Calculated properties

| Compound | Method | Specific interfacial energy [J m⁻²] |
|---|---|---|
| Ru on top of c-BN(001) | DFT-r2SCAN | 4.90 |
| ErSi on SiGe(001) | DFT-r2SCAN | 0.945 |
| CoAl on top of β-Ga2O3(001) | DFT-r2SCAN | -1.20 |
| NiBi2 on top of In2AsP(001) | DFT-r2SCAN | 0.53 |